Formula  Symmetry  Functional  Result
K2Ca2IBr5  P1  HSE06 hybrid DFT  volume of the unit cell 384.8 Å³; number of formula units Z 1; volume per atom 38.48 Å³
MnWB4  P21/m, #11  r2SCAN meta-GGA  volume of the unit cell 105.7 Å³; number of formula units Z 2
Li4RaBi2  R-3m, #166  r2SCAN+rVV10  unit cell volume (hexagonal axes, Z = 3) 562.8 Å³; volume per atom 26.80 Å³
Ag2CdSiSe4  Ama2, #40  MACE-MPA-0 (machine-learned potential)  volume of the conventional unit cell 851.6 Å³; number of formula units Z 4; volume per atom 26.61 Å³
SnSSe  Cm  r2SCAN+D3(BJ)  unit cell volume 444.1 Å³; number of atoms in the cell 18
RbCu2VS4  Ama2  HSEsol  unit cell volume (32 atoms) 717.8 Å³; volume per atom 22.43 Å³
Li3GdSb2  P-3m1, #164  PET-OMat-S (machine-learned potential)  unit cell volume 130.3 Å³; number of atoms in the cell 6
BaIrGe3  I4mm, #107  r2SCAN+rVV10  unit-cell volume (10 atoms) 210.4 Å³
SrTaNb2O6  Amm2  MACE-MPA-0 (machine-learned potential)  cell volume (20 atoms) 264.2 Å³; volume per atom 13.21 Å³
AlB7P8  P-6m2  PBE+D3(BJ)  cell volume (Z = 1) 257.1 Å³
Nd4C6H3  I-43d, #220  r2SCAN+rVV10  unit cell volume (52 atoms) 655.2 Å³
Nb14IrGa  Cmmm, #65  r2SCAN meta-GGA  conventional cell volume (32 atoms) 561.0 Å³
BaInMoF6  P-3, #147  r2SCAN+U  cell volume V (18 atoms) 318.6 Å³
Ni2CuIn  Pmmm, #47  SCAN  unit cell volume (4 atoms) 51.15 Å³
Sc2Al  P63/mmc, #194  r2SCAN0  cell volume (6 atoms) 127.7 Å³
NaLaTiO4  P4/nmm, #129  r2SCAN+rVV10  volume of the unit cell 183.4 Å³; number of formula units Z 2